formula  case  functional  median photon energy of the optical transitions [eV]  energy relative to the unstrained structure [meV/atom]  avg. in-plane stress (+ = tension) [GPa]
orthorhombic BaSiO₃  under biaxial strain of +1.2% in the (001) plane  r²SCAN  11.88  1.640  1.594